* titanium monosulfide (TiS) (P-6m2): PET-OMAD-S (machine-learned potential) unit cell volume (2 atoms) 28.60 Å³, volume per atom 14.30 Å³
* Co2 Ga1 Y6 (Immm): r2SCAN unit cell volume (36 atoms) 895.3 Å³
* B2 Fe1 Ni1 (Amm2): PET-OMat-S (machine-learned potential) unit cell volume (8 atoms) 63.63 Å³, volume per atom 7.953 Å³
* Al1 Dy2 Ge2 (P4/mbm): r2SCAN unit cell volume (10 atoms) 208.2 Å³, volume per atom 20.82 Å³